Simulation summary

r²SCAN predicts that galena (PbS) (+1.2% biaxial strain in the (001) plane) has an E(ε) − E(0) of 3.340 meV per atom and a mean in-plane normal stress in the tension-positive convention of 1.678 GPa.
r²SCAN predicts that a sheet of Mo2S3Se (remark: doubtful) has an electron affinity of 4.09 eV.
AM05 predicts that CsCl-type CsI (Pm-3m, cubic) has a directional harmonic mean hole mass ⟨1/m_h*⟩⁻¹ of 1.003 m_0.
PBE predicts that AlNiCoZr (F-43m, cubic) has a density of 6.88 g/cm3, a formation energy ΔE_cp relative to the most competing phases of 28 meV per atom, a cohesive energy of 5.39 eV atom⁻¹ and a density of states at the Fermi energy of 0.70 per eV per atom.
PBE predicts that Ti2CN (Fd-3m, cubic) has a V/N of 9.9 A^3/atom.
PBEsol predicts that PdNiMg2 (Fm-3m, cubic) (wavelength: 633, thickness: 10) has a mean absorption cross section per unit volume of a small sphere in water at wavelengths from 700 to 1350 nm of 5.3 μm² per μm³ and a ⟨ε_2^inter⟩ (λ = 800–2500 nm) of 15.9.
isotropic Eliashberg theory in PBEsol predicts that Li5Ge2 (R-3m, rhombohedral) has a superconducting transition temperature from isotropic Eliashberg theory of 0.0 K.
r²SCAN+rVV10 gives In3SbTe2 (I4/mmm, tetragonal) a V/N of 28.8 A^3/atom.
r²SCAN gives RhSbTe (P2_13, cubic) a hole effective mass in the heaviest direction of 0.30 m_0, an energy separation between the highest and second-highest valence bands at the VBM k-point of 0.71 eV, a minimum interband spacing to the next-higher band over near-edge electron states of 0.00 eV, a closest approach in energy of the top valence band to the next lower band around the VBM of 0.42 eV and a conduction-band complexity factor from r2SCAN of 4.9.
PBEsol gives MgGeN2 (P3m1, trigonal) (-1.5% biaxial strain in the (0001) plane) (remark: doubtful) a directional harmonic mean hole mass ⟨1/m_h*⟩⁻¹ of 0.494 m_0.
PBEsol+DMFT at 600 K with a fixed double counting, paramagnetic predicts that Mn4Na3Sb4 (P4mm, tetragonal) (double counting: fixed, kelvin: 600) has a DMFT bandgap E_g in the PM phase of 0.0 eV, a largest dynamically screened local magnetic moment along a single axis in the paramagnetic phase (DMFT) of 3.8 Bohr magnetons and a largest unscreened (instantaneous) local moment along one axis within DMFT of 3.94 Bohr magnetons.
r²SCAN predicts that ordered Hf0.5Ti0.5Cl (R3m, rhombohedral) (wavelength: 633, thickness: 10) has a R at 633 nm of 34 %, a plasmonic FOM (−Re ε/Im ε) at 633 nm of 0.00, a lightness L* of 69, an a* (redness/greenness) of -9, a b* value of 0.00 and a CIE 1976 a,b chroma of 9.